r2SCAN+rVV10 with HSE06 band edges predicts that a Fd-3m Si (100)/P4_2/nmc HfO2 (001) stack has a valence-band edge of the film above that of the substrate of 4.28 eV and a conduction-band edge of the film above that of the substrate of -0.908 eV. In experiments on the interface of Si with HfO2, the valence band offset is 3.1 eV (Si's edge is the higher, film, XPS) and the conduction band offset is 1.5 eV (HfO2's edge is the higher, film, XPS). r2SCAN+rVV10 predicts that HgZn3Te4 [Pmn21] (at 300 K) has a cubic force at classical thermal amplitudes (% of harmonic) of 23, a percentage share of four-phonon interactions in the scattering of heat-conducting phonons of 23 and a percentage of lattice thermal conductivity from wave-like tunnelling of 4. r2SCAN meta-GGA gives NaBaRh4P4 [Cmmm] a λ_dip (reflectance) of 580 nm and a reflectivity at the dip of 37 %. r2SCAN+rVV10 predicts that ScHBr2 [R3m] has an energy above hull (E_hull) of 0.0 meV atom⁻¹, an energy of cohesion of 3.91 eV atom⁻¹ and a D_calc of 4.44 g/cm^3. r2SCAN meta-GGA predicts that Ac3CeN4 [#31] has a mean Bader basin volume V_Bader of Ce of 20.0 Å^3, a mean Bader basin volume V_Bader of Ac of 23.5 Å^3 and a mean Bader basin volume V_Bader of N of 17.9 Å^3. r2SCAN+rVV10 predicts that a neutral Sc-on-Ni antisite (site 2 of 4) in Sc3Ni8Sn [Cm] (36-atom cell, from the pure elements) has an energy of formation of 1.4 eV. r2SCAN+U gives TiSrBaF6 [#11] a net magnetization of 0.0 μ_B/atom. r2SCAN+rVV10 gives Bi2Au2Ca3 [#65] a shear modulus G of 20 GPa and a Young's modulus of 53 GPa. r2SCAN+rVV10 predicts that Sr2CaSbN [P4/mmm] has a magnitude of e²qQ/h at the Ca site of 10.6 MHz, a frequency of the uppermost Ca NQR line of 2.26 MHz, an EFG tensor eigenvalue Vzz for Sb of -8.56 ×10²¹ V/m², an asymmetry parameter η of the Sb EFG tensor of 0.00, a magnitude of e²qQ/h at the Sb site of 112 MHz and a frequency of the uppermost Sb NQR line of 33.7 MHz. SG4 gives zinc telluride a calculated Eg^dir of 1.301 eV. As measured, ZnTe (F-43m) has a band gap of 2.3 eV (bulk). r2SCAN+rVV10 gives Ba3In2P4 [Pnnm] an effective mass of holes in the c direction of 0.22 m_e, a hole effective mass along the b axis of 0.68 m_e and a m*h,a of 6.2 m_e. r2SCAN meta-GGA gives HfFe4Si3 [#123] (-3% isotropic strain within the (001) plane) a length of lattice vector a of 3.870 Å, a c-axis length of 5.866 Å, a D_calc of 9.186 g/cm^3, an avg. NN distance rNN of 2.391 Å, a distance from iron to the closest atom in its first coordination shell of 2.352 Å and a largest Fe–ligand distance in the first coordination shell of 3.192 Å. r2SCAN, of the electrons alone, at long wavelengths gives NaK2SbSeS3 [#8] a birefringence δ of 0.085 and a refractive index (RI) of 2.034. r2SCAN meta-GGA predicts that ordered Hf4.5Ti0.5In [#123] has an absorption cross section per unit volume of a small sphere in water from 400 to 700 nm of 16 μm²/μm³ and an absorption cross section per unit volume of a small sphere in water from 700 to 1350 nm of 3.9 μm²/μm³. r2SCAN meta-GGA gives MoTi2Hf [#71] an interband imaginary permittivity ε″ at 3 eV of 18 and an interband imaginary permittivity ε″ at 5 eV of 9.7. r2SCAN meta-GGA predicts that Al2GaPt5 [#55] has an occupation n_5d per Pt atom of 9.0, a DOS-weighted average of E − EF over occupied Pt 5d states of -4.14 eV, an occupation n_4s per Ga atom of 1.1, a DOS-weighted average of E − EF over occupied Ga 4s states of -8.48 eV, an occupation n_4p per Ga atom of 2.3 and a DOS-weighted average of E − EF over occupied Ga 4p states of -5.15 eV. optB86b-vdW gives In3Te4 [#166] a density of states N(E) averaged over approximately EF ± 0.2 eV of 0.251 states/eV per atom. r2SCAN meta-GGA predicts that Ti3ZrN [#221] has a real part of the dielectric function at 633 nm of 2.1 and an imaginary part of the dielectric constant at a wavelength of 633 nm of 23. r2SCAN+U gives MoInNa2F8 [#65] an effective density of states at the valence band edge at room temperature of 8.2e+20 cm^-3, an energy separation to the next valence band of the same spin of 0.00 eV and an E_VBM − E_VBM(opposite spin) of 2.92 eV. r2SCAN+rVV10 predicts that Ca3Te2S [#164] (300 K) has a cubic force at classical thermal amplitudes (% of harmonic) of 19, a percentage share of four-phonon interactions in the scattering of heat-conducting phonons of 8 and a percentage of lattice thermal conductivity from wave-like tunnelling of 2. r2SCAN meta-GGA predicts that Cr3Na3SiS8 [#166] has a me* (DOS) of 1.0 m_e, an effective DOS Nc (T = 300 K) of 2.6e+19 cm^-3, an E(next same-spin CB) − E(lowest CB) of 0.37 eV, a hole effective mass of 2.6 m_e, a hole DOS mass mdh of 4.0 m_e and an effective density of states at the valence band edge at room temperature of 2e+20 cm^-3. r2SCAN+rVV10 predicts that MnAs2S4 [#12] has an average Bader charge of Mn of 1.28 e, an average Bader charge of As of 0.91 e and an average Bader charge of S of -0.77 e. r2SCAN meta-GGA gives Ga5CoCa [#123] an absorption cross section per unit volume of a small sphere in water from 400 to 700 nm of 10 μm²/μm³ and an absorption cross section per unit volume of a small sphere in water from 700 to 1350 nm of 4.0 μm²/μm³. r2SCAN+rVV10 gives KZnScTe3 [Cmcm] a shear modulus G of 15 GPa and a Young's modulus of 38 GPa.